{"formula": "Al5As3S3", "sg": "Pmm2", "xc": "an optimally tuned hybrid (PBE-based)", "tuned short-range Fock exchange fraction α [%]": 31.0, "Wannier function spread (tuning orbital) [Å²]": 2.90}